Experimentally, Ni on BN (cubic) has a work of adhesion of 0.465 J/m² (polycrystal, liquid metal, high pressure high temperature contact, from solidified droplets, wetting angle). r2SCAN+rVV10 gives a Ni (001) coating on BN (110) (zinc blende structure) (remark: this method failed its lab check) a work of separation of 2.29 J/m², a work of adhesion (at most twice the metal's surface energy) of 2.29 J/m² and a contact angle of 102 degrees.